First-principles data

crystal; symmetry; method; remark; result
monoclinic KTl2Pt2Ir3Te10; C2/m; DFT-r2SCAN; -; "unit cell volume 1108 Å³; number of atoms in the cell 36"
tetragonal Mn3CoIr12; P4/mmm; DFT-r2SCAN; -; "unit cell volume 221.3 Å³; number of atoms in the cell 16"
Li3CuCr8Se16; P-4m2; DFT-r2SCAN; -; "unit cell volume (Z = 1) 575.1 Å³; volume per atom 20.54 Å³"
monoclinic Rb3Ba2PaTe6; C2/m; r2SCAN+rVV10; -; "unit cell volume (Z = 2) 1019 Å³; volume per atom 42.45 Å³"
LaSc2NC2; P-3m1; DFT-r2SCAN; -; unit cell volume (6 atoms) 87.17 Å³
triclinic C28H24N2O4S4; P-1; rVV10; -; "unit cell volume 621.4 Å³; number of atoms in the cell 62"
hcp Pd; -; SevenNet-0 (machine-learned potential); -; unit cell volume (2 atoms) 30.94 Å³
orthorhombic Cu2Se3; Fdd2; DFT-r2SCAN; -; unit cell volume (Z = 8) 846.4 Å³
orthorhombic SiSe2; Ibam; rev-vdW-DF2; -; unit cell volume (Z = 4) 332.0 Å³
tetragonal RbNa2CuSe2; I4mm; DFT-PBEsol; -; unit cell volume (12 atoms) 361.0 Å³
orthorhombic ordered Mg0.5Hg0.25Cd0.25Se; Pmn2_1; r2SCAN+rVV10; -; unit cell volume (16 atoms) 437.3 Å³
monoclinic TaNb2Bi3; Cm; DFT-r2SCAN; -; "unit cell volume 550.7 Å³; number of formula units Z 4"
BiRhO4; I41md; DFT-r2SCAN; -; unit cell volume (24 atoms) 295.4 Å³
monoclinic CaHfF6; C2/m; mBEEF; -; "unit cell volume 309.3 Å³; number of formula units Z 2"
Ba2Pb6La4V5S22; P-1; r2SCAN+rVV10; -; "unit cell volume 906.0 Å³; number of formula units Z 1; volume per atom 23.23 Å³"
tetragonal TiVMoGa4; I-4m2; DFT-r2SCAN; -; "unit cell volume 212.1 Å³; number of atoms in the cell 14; volume per atom 15.15 Å³"
L12 PtNi3; Pm-3m; DFT-PBEsol; -; "unit cell volume 46.62 Å³; number of atoms in the cell 4"
tetragonal CdCoSnSe4; I-4; r2SCAN0; not the ground state; "unit cell volume 381.0 Å³; number of atoms in the cell 14; volume per atom 27.22 Å³"
rhombohedral Ag3AuSe2; R-3c; MACE-MPA-0 (machine-learned potential); -; "unit cell volume (hexagonal axes) 815.7 Å³; number of formula units Z 6; volume per atom 22.66 Å³"
trigonal Zr2SnSe5; P3m1; r2SCAN+rVV10; -; unit cell volume (8 atoms) 214.7 Å³
triclinic Sr16PbY7Bi8O48; P-1; r2SCANh; -; unit cell volume (Z = 1) 1181 Å³
tetragonal LaGaGe; I4_1md; vdW-DF-cx; -; unit cell volume (12 atoms) 277.0 Å³
trigonal Sc5SbS4Te5; P3m1; rev-vdW-DF2; -; unit cell volume (Z = 1) 393.8 Å³
trigonal KBiS2; P-3m1; PET-OMAD-S+D3(BJ) (machine-learned potential); -; "unit cell volume 102.6 Å³; number of atoms in the cell 4; volume per atom 25.65 Å³"
cubic Cs2AgAuCl6; Fm-3m; DFT-PBEsol; -; "unit cell volume 1048 Å³; number of atoms in the cell 40"
monoclinic AsSb; C2/m; rev-vdW-DF2; -; unit cell volume (Z = 4) 211.5 Å³
rhombohedral ScLu2AlO6; R3; DFT-PBE; -; "unit cell volume (hexagonal axes, 30 atoms) 349.1 Å³; volume per atom 11.64 Å³"
rhombohedral SnSi3; R-3m; GFN1-xTB (tight binding); -; "unit cell volume (hexagonal axes) 576.9 Å³; number of formula units Z 6; volume per atom 24.04 Å³"
orthorhombic Ta3Nb5; Pmmm; DFT-r2SCAN; -; "unit cell volume 144.2 Å³; number of formula units Z 1"
trigonal WVC2; P31m; MS0; -; unit cell volume (12 atoms) 125.8 Å³
orthorhombic Sc3CoAg2; Cmmm; DFT-PBEsol; -; unit cell volume (Z = 4) 425.2 Å³
Cd2Zn2S3Se; P3m1; PET-OMAD-S (machine-learned potential); -; "unit cell volume 181.8 Å³; number of formula units Z 1"